DFT results

## Al2B2P3As [P3m1]
hybrid DFT (HSE06) results
cell volume: 130.7 Å³
number of atoms in the cell: 8
volume per atom: 16.34 Å³